Calculated properties

Formula  Space group  Method  Result
cobalt rhodium phosphide (CoRhP)  P4/nmm, No. 129  DFT (r2SCAN)  Co–P nearest-neighbor distance 2.21 angstrom; Rh–P nearest-neighbor distance 2.24 angstrom
thallium silver plutonium bromide (TlAgPuBr$_{5}$)  C2/c, No. 15  r2SCAN+U  Ag–Br nearest-neighbor distance 2.70 angstrom; Pu–Br nearest-neighbor distance 2.86 angstrom; Tl–Br nearest-neighbor distance 3.28 angstrom
potassium lead neptunium chloride (K$_{2}$PbNpCl$_{8}$)  P2/m, No. 10  r2SCAN+rVV10  Np–Cl nearest-neighbor distance 2.69 angstrom; Pb–Cl nearest-neighbor distance 2.94 angstrom; K–Cl nearest-neighbor distance 3.06 angstrom
europium gadolinium nitride (EuGd$_{4}$N$_{5}$)  I4/mmm, No. 139  DFT (r2SCAN)  Gd–N nearest-neighbor distance 2.45 angstrom; Eu–N nearest-neighbor distance 2.50 angstrom
YSc$_{2}$Au$_{3}$ intermetallic  P4/mmm, No. 123  DFT (r2SCAN)  Sc–Au nearest-neighbor distance 2.89 angstrom; Y–Au nearest-neighbor distance 3.13 angstrom
cobalt aluminum germanide (Co$_{6}$AlGe)  P4/mmm, No. 123  DFT (r2SCAN)  Co–Al nearest-neighbor distance 2.53 angstrom; shortest Co–Co bond length 2.53 angstrom; Co–Ge nearest-neighbor distance 2.53 angstrom
niobium vanadium arsenide (NbVAs)  Pnma, No. 62  DFT (r2SCAN)  V–As nearest-neighbor distance 2.46 angstrom; Nb–As nearest-neighbor distance 2.65 angstrom
Ta3Mo  Immm  DFT (r2SCAN)  Ta–Mo nearest-neighbor distance 2.74 angstrom
calcium copper rhodium oxide (Ca$_{5}$Cu$_{2}$Rh$_{2}$O$_{12}$)  P1, No. 1  DFT (r2SCAN)  Cu–O nearest-neighbor distance 1.83 angstrom; Rh–O nearest-neighbor distance 1.92 angstrom; Ca–O nearest-neighbor distance 2.27 angstrom
YCoBN  P4/nmm  DFT (r2SCAN)  B–N nearest-neighbor distance 1.52 angstrom; Co–B nearest-neighbor distance 2.05 angstrom; Y–N nearest-neighbor distance 2.36 angstrom
Bi$_{2}$Mo$_{3}$O$_{16}$Te$_{2}$  C2/c, No. 15  DFT (r2SCAN)  Mo–O nearest-neighbor distance 1.73 angstrom; Te–O nearest-neighbor distance 1.87 angstrom; Bi–O nearest-neighbor distance 2.21 angstrom
Ti$_{3}$MgLa$_{2}$Ba$_{2}$O$_{12}$  P$\bar{3}$, No. 147  DFT (r2SCAN)  Ti–O nearest-neighbor distance 1.91 angstrom; Mg–O nearest-neighbor distance 2.06 angstrom; La–O nearest-neighbor distance 2.41 angstrom; Ba–O nearest-neighbor distance 2.72 angstrom
Y$_{2}$CI$_{2}$  P$\bar{3}$m1, No. 164  r2SCAN+rVV10  Y–C nearest-neighbor distance 2.58 angstrom; Y–I nearest-neighbor distance 3.10 angstrom
Co5Si3  P63/mcm  DFT (r2SCAN)  Co–Si nearest-neighbor distance 2.27 angstrom; shortest Co–Co bond length 2.31 angstrom
GaCu$_{2}$Te$_{2}$S  Cc, No. 9  DFT (r2SCAN)  Cu–S nearest-neighbor distance 2.25 angstrom; Ga–S nearest-neighbor distance 2.28 angstrom; Cu–Te nearest-neighbor distance 2.55 angstrom
Rh5Sb  Cmmm  DFT (r2SCAN)  shortest Rh–Rh bond length 2.67 angstrom; Rh–Sb nearest-neighbor distance 2.74 angstrom